- Au3Pd4Fe (P4/mmm, tetragonal): r²SCAN D(E_F) with spin-orbit interaction 0.50 per eV per atom
- Sc2CSb (R-3m, rhombohedral): r²SCAN D(E_F) with spin-orbit interaction 0.27 per eV per atom
- URb2Se3S (Immm, orthorhombic): r²SCAN+rVV10 D(E_F) with spin-orbit interaction 0.06 per eV per atom
- Ta2SiH (I4/mcm, tetragonal): r²SCAN D(E_F) with spin-orbit interaction 0.36 per eV per atom, SOC-corrected cohesive energy 6.01 eV per atom